Computed values

Calculations on TiSn(BO3)2 (#148) with r²SCAN yield a theoretical density of 4.24 g/cm^3, an energy relative to competing phases of 59 meV/atom and a crystal binding energy relative to isolated atoms of 6.24 eV/atom.

Calculations on ZrAgAu (I4mm) with r²SCAN yield a theoretical density of 11.66 g/cm^3, an energy relative to competing phases of 36 meV/atom, a crystal binding energy relative to isolated atoms of 4.34 eV/atom and a N(E_F) of 0.31 per eV per atom.

Calculations on YCd3 (Pm-3m) with r²SCAN yield a theoretical density of 7.46 g/cm^3, an energy relative to competing phases of 53 meV/atom, a crystal binding energy relative to isolated atoms of 2.11 eV/atom and a N(E_F) of 0.87 per eV per atom.

With r²SCAN, we obtain for Ti2ZnIn (Fm-3m) a theoretical density of 6.63 g/cm^3, an energy relative to competing phases of 142 meV/atom, a crystal binding energy relative to isolated atoms of 3.44 eV/atom and a N(E_F) of 0.58 per eV per atom.

Calculations on rutile germania (#136) with r²SCAN yield a theoretical density of 6.22 g/cm^3 and a crystal binding energy relative to isolated atoms of 5.00 eV/atom. In experiments on it, the density is 6.239 g/cm³ (α, tetragonal, 293 K) and the cohesive energy is 340.9 kcal/mol (rutile).

With r²SCAN, we obtain for Sm30O44(O2) (#12) a theoretical density of 7.80 g/cm^3 and an energy relative to competing phases of 26 meV/atom.

With GGA-PBEsol, we obtain for TaWSi (#156) a theoretical density of 13.39 g/cm^3, an average nearest-neighbor distance of 2.555 angstrom, a unit cell dimension a of 3.161 angstrom, a unit-cell parameter c of 5.630 angstrom and an average Si-site bond length (6 nearest neighbors) of 2.573 angstrom.

With r²SCAN, we obtain for beta-pentalithium aluminate a theoretical density of 2.26 g/cm^3, an energy relative to competing phases of 5 meV/atom and a crystal binding energy relative to isolated atoms of 4.67 eV/atom. Experimentally, Li5AlO4 (phase not stated) has a density of 2.22 g/cm³.